DFT results

Task: estimate the r2SCAN with HSE06 band edges result for interstitial Ag in chalcopyrite AgAlS2 (I-42d) (in the growth that favours it most).
Answer: formation energy for E_F in the middle of the band gap 1.48 eV